First-principles data

* cubic TiNbFe₄ (F-43m, No. 216): r²SCAN volume of the conventional unit cell 321.8 Å³, number of atoms in the cell 24, volume per atom 13.41 Å³
* monoclinic Cd₄SSeTe₂ (Cm, No. 8): HSEsol volume of the conventional unit cell 479.0 Å³, number of formula units Z 2, volume per atom 29.94 Å³
* tetragonal Nb₂Ag (I4/mmm, No. 139): BEEF-vdW volume of the conventional unit cell (Z = 2) 108.8 Å³
* rhombohedral MgZrN₂ (R-3m, No. 166): HSE06 volume of the conventional unit cell (hexagonal axes, 12 atoms) 136.4 Å³